We ran HISS on MgCd2Zn2Te5 (I-4m2) and found that its unit cell volume (20 atoms) is 638.0 Å³.
When Ba3Lu2O6 (I4/mmm) is calculated with r²SCAN, the unit cell volume is 398.4 Å³, the number of formula units Z is 2 and the volume per atom is 18.11 Å³.
We ran PBEsol on vanadium(III) nitride (F-43m) and found that its cell volume V is 84.15 Å³ and its number of formula units Z is 4.
When Zn2HfSnN4 (I-4) is calculated with r2SCAN+rVV10, the unit-cell volume (16 atoms) is 214.1 Å³ and the volume per atom is 13.38 Å³.
When RhAsSe (P213) is calculated with r²SCAN, the volume of the conventional unit cell is 212.6 Å³, the number of atoms in the cell is 12 and the volume per atom is 17.72 Å³.
When Zr6Co4AgAu (I4/mmm) is calculated with r²SCAN, the unit cell volume is 412.0 Å³ and the number of formula units Z is 2.
We ran r2SCAN+rVV10 on Rb5AuBr4 (I4/mmm) and found that its cell volume is 802.8 Å³ and its number of atoms in the cell is 20.
We ran HSE06 on LaAs2P3 (P21/m) and found that its unit cell volume is 265.9 Å³, its number of formula units Z is 2 and its volume per atom is 22.16 Å³.
We ran MACE-MPA-0 (machine-learned potential) on Sc4SnSb2Se (I-42m) and found that its volume of the unit cell is 551.0 Å³, its number of atoms in the cell is 16 and its volume per atom is 34.44 Å³.
When MoCo2Al (Fm-3m) is calculated with EAM (force field), the cell volume V is 218.7 Å³, the number of atoms in the cell is 16 and the volume per atom is 13.67 Å³.
When CoFe3In4O12 (P63/mmc) is calculated with r2SCAN+U, the volume of the conventional unit cell (Z = 2) is 466.8 Å³ and the volume per atom is 11.67 Å³.
When MoRhSi (Pnma) is calculated with r²SCAN, the unit cell volume (12 atoms) is 167.2 Å³.
When NiMn (R-3m) is calculated with r²SCAN, the volume of the unit cell (hexagonal axes, Z = 6) is 146.7 Å³ and the volume per atom is 12.23 Å³.
When AgCdGaTe3 (C2221) is calculated with r2SCAN+rVV10, the unit-cell volume is 759.1 Å³, the number of formula units Z is 4 and the volume per atom is 31.63 Å³.
When TiRh4Zn2Ga (P4/mmm) is calculated with PET-OMat-S (machine-learned potential), the volume of the conventional unit cell is 112.0 Å³ and the number of atoms in the cell is 8.
When Mg5CdS6 (P31m) is calculated with r²SCAN, the unit cell volume (12 atoms) is 277.3 Å³ and the volume per atom is 23.11 Å³.
We ran r²SCAN on beta-dirubidium oxalate and found that its unit-cell volume is 256.8 Å³ and its number of atoms in the cell is 16.
When CoCuPt8 (Cmmm) is calculated with PBEsol, the cell volume V (Z = 2) is 285.5 Å³.
When Y3In2N5 (Immm) is calculated with PBE, the conventional cell volume (Z = 2) is 280.7 Å³.
When Pd8CuAg (P4/m) is calculated with PBEsol, the cell volume V is 144.6 Å³, the number of atoms in the cell is 10 and the volume per atom is 14.46 Å³.
We ran r2SCAN+rVV10 on PbAu2F8 (P-1) and found that its unit cell volume is 153.2 Å³, its number of formula units Z is 1 and its volume per atom is 13.93 Å³.
When Mn4Rh3Te4 (Amm2) is calculated with r2SCAN+rVV10, the volume of the unit cell is 444.2 Å³, the number of atoms in the cell is 22 and the volume per atom is 20.19 Å³.
We ran r²SCAN on SrAuP (P-6m2) and found that its unit cell volume is 208.3 Å³ and its number of atoms in the cell is 9.
When In3Ga4N3As4 (R3m) is calculated with PET-OMat-S (machine-learned potential), the unit cell volume (hexagonal axes) is 857.1 Å³ and the number of formula units Z is 3.
We ran MACE-MPA-0 (machine-learned potential) on dicobalt boride (I4/mcm) and found that its unit cell volume (12 atoms) is 103.5 Å³.
We ran EAM (force field) on MoCo3Al2 (P4/mmm) (remark: doubtful: it relaxed to a cell whose proportions differ from the given one's by over 8%) and found that its unit cell volume (Z = 1) is 82.86 Å³.
We ran r²SCAN on Co2CuGe2 (P-6m2) and found that its volume of the conventional unit cell (Z = 1) is 66.05 Å³ and its volume per atom is 13.21 Å³.
We ran r²SCAN on MoB2O6 (Pmn21) and found that its unit cell volume (Z = 2) is 216.2 Å³.
When K3FeF6 (Fm-3m) is calculated with PBEsol, the unit-cell volume (40 atoms) is 678.4 Å³.
When lithium orthogermanate (Cmcm) is calculated with PBE, the unit cell volume (36 atoms) is 355.2 Å³ and the volume per atom is 9.866 Å³.
When VCoPt3 (C2/c) is calculated with r²SCAN, the unit-cell volume is 282.8 Å³, the number of atoms in the cell is 20 and the volume per atom is 14.14 Å³.
We ran PET-OMat-S (machine-learned potential) on potarite (PdHg) (P4/mmm) and found that its conventional cell volume is 36.21 Å³, its number of formula units Z is 1 and its volume per atom is 18.10 Å³.